Formula & Space group & Method & Result \\
\hline
CsCdSbSe3 & P21/c, #14 & HSE06 & computed direct band gap 2.40 eV \\
KV$_3$O$_6$(SeO$_3$)$_2$ & P6$_3$, hexagonal & HSE06 & computed direct band gap 4.11 eV \\
CsIn$_4$Br$_5$ & I4, tetragonal & r2SCAN+rVV10 & computed direct band gap 2.07 eV \\
Ba$_3$SiO & R-3c, rhombohedral & HSE06 & computed direct band gap 0.45 eV; crystallographic density D$_x$ 4.93 g/cm3; E$_{compound}$ − E$_{competing}$ phases 1 meV atom⁻¹ \\